With DFT-LDA, we obtain for ordered CdTe0.5S0.5 in P4/mmm a unit cell volume (4 atoms) of 93.07 Å³ and a volume per atom of 23.27 Å³.

Calculations on AgCdSc4 in Cmmm with MACE-MPA-0 (machine-learned potential) yield a cell volume V (Z = 2) of 275.3 Å³.

With DFT (PBE), we obtain for CsCl-type AlRh a volume of the unit cell (Z = 1) of 27.04 Å³.

Calculations on InNiZr2 in P4/mmm with hybrid DFT (HSE06) yield a cell volume of 75.83 Å³ and a number of formula units Z of 1.